| formula | space group | functional | result |
|---|---|---|---|
| Y4SiTe3 | Cmmm | r2SCAN+rVV10 | unscreened Drude ħω_p 3.48 eV; smallest principal Drude plasma energy ħω_p 3.33 eV; lowest plasmon energy 15.74 eV; opaque-surface solar absorptance α_sol 62 %; luminous transmittance T_lum for a 10 nm thin film 48 %; spectral width of the hyperbolic regime 0.00 eV |
| La2NiGe | P21/m | r²SCAN | unscreened Drude ħω_p 2.13 eV; smallest principal Drude plasma energy ħω_p 1.82 eV; lowest plasmon energy 12.10 eV; opaque-surface solar absorptance α_sol 48 %; luminous transmittance T_lum for a 10 nm thin film 27 %; spectral width of the hyperbolic regime 0.00 eV |
| TiWCr4 | F-43m | r²SCAN | unscreened Drude ħω_p 4.10 eV; lowest plasmon energy 10.34 eV; opaque-surface solar absorptance α_sol 38 %; luminous transmittance T_lum for a 10 nm thin film 8 %; mean ε2 over 800–2500 nm (interband only, no Drude term) 34 |
| W4Pt5Cu | P4/mmm | r²SCAN | unscreened Drude ħω_p 5.42 eV; smallest principal Drude plasma energy ħω_p 3.76 eV; lowest plasmon energy 14.11 eV; −ε_1/ε_2 at 633 nm 0.04; opaque-surface solar absorptance α_sol 35 %; luminous transmittance T_lum for a 10 nm thin film 15 % |
| Ca2Au2Bi | Cmmm | r2SCAN+rVV10 | unscreened Drude ħω_p 5.10 eV; smallest principal Drude plasma energy ħω_p 3.90 eV; lowest plasmon energy 11.42 eV; opaque-surface solar absorptance α_sol 42 %; spectral width of the hyperbolic regime 0.27 eV |
| Y2Zn3Ga | Pmm2 | r²SCAN | unscreened Drude ħω_p 4.98 eV; smallest principal Drude plasma energy ħω_p 4.09 eV; lowest plasmon energy 13.83 eV; −ε_1/ε_2 at 633 nm 0.57; opaque-surface solar absorptance α_sol 42 %; luminous transmittance T_lum for a 10 nm thin film 43 % |
| Zr2AgAl | Pmmm | r²SCAN | unscreened Drude ħω_p 5.09 eV; smallest principal Drude plasma energy ħω_p 3.27 eV; lowest plasmon energy 14.63 eV; −ε_1/ε_2 at 633 nm 0.19; opaque-surface solar absorptance α_sol 40 %; luminous transmittance T_lum for a 10 nm thin film 28 % |
| Ta4NbIr5 | P4/mmm | r²SCAN | unscreened Drude ħω_p 7.33 eV; smallest principal Drude plasma energy ħω_p 6.84 eV; opaque-surface solar absorptance α_sol 38 %; luminous transmittance T_lum for a 10 nm thin film 18 %; spectral width of the hyperbolic regime 0.00 eV; mean ε2 over 800–2500 nm (interband only, no Drude term) 13 |
| Rh3Pt | C2/m | r²SCAN | unscreened Drude ħω_p 8.42 eV; smallest principal Drude plasma energy ħω_p 7.84 eV; lowest plasmon energy 8.56 eV; −ε_1/ε_2 at 633 nm 1.3; opaque-surface solar absorptance α_sol 16 %; luminous transmittance T_lum for a 10 nm thin film 11 % |
| AgGa8Al6 | P-3 | r²SCAN | unscreened Drude ħω_p 6.76 eV; smallest principal Drude plasma energy ħω_p 5.99 eV; lowest plasmon energy 13.85 eV; −ε_1/ε_2 at 633 nm 1.1; opaque-surface solar absorptance α_sol 16 %; luminous transmittance T_lum for a 10 nm thin film 11 % |
| SrAg12 | I4/mmm | r²SCAN | unscreened Drude ħω_p 6.07 eV; smallest principal Drude plasma energy ħω_p 5.83 eV; lowest plasmon energy 7.23 eV; −ε_1/ε_2 at 633 nm 3.5; opaque-surface solar absorptance α_sol 15 %; luminous transmittance T_lum for a 10 nm thin film 50 % |
| FeCr2IrO8 | Cmmm | r2SCAN+U | unscreened Drude ħω_p 2.36 eV; smallest principal Drude plasma energy ħω_p 2.06 eV; lowest plasmon energy 9.64 eV; opaque-surface solar absorptance α_sol 66 %; luminous transmittance T_lum for a 10 nm thin film 67 %; spectral width of the hyperbolic regime 0.00 eV |
| La2MgPd2 | P4/mbm | r²SCAN | unscreened Drude ħω_p 3.30 eV; smallest principal Drude plasma energy ħω_p 3.20 eV; lowest plasmon energy 10.58 eV; −ε_1/ε_2 at 633 nm 0.37; opaque-surface solar absorptance α_sol 41 %; luminous transmittance T_lum for a 10 nm thin film 34 % |
| La6RhIrPt2 | R3 | r²SCAN | unscreened Drude ħω_p 2.13 eV; lowest plasmon energy 10.85 eV; −ε_1/ε_2 at 633 nm 0.02; opaque-surface solar absorptance α_sol 47 %; luminous transmittance T_lum for a 10 nm thin film 35 %; spectral width of the hyperbolic regime 0.00 eV |
| SrRhZnSi2 | I-4m2 | r²SCAN | unscreened Drude ħω_p 4.81 eV; lowest plasmon energy 15.26 eV; −ε_1/ε_2 at 633 nm 0.07; opaque-surface solar absorptance α_sol 44 %; luminous transmittance T_lum for a 10 nm thin film 45 %; spectral width of the hyperbolic regime 0.00 eV |
| V4Mn5Fe | P4/mmm | r²SCAN | unscreened Drude ħω_p 3.39 eV; smallest principal Drude plasma energy ħω_p 2.53 eV; lowest plasmon energy 15.90 eV; opaque-surface solar absorptance α_sol 45 %; luminous transmittance T_lum for a 10 nm thin film 24 %; spectral width of the hyperbolic regime 0.00 eV |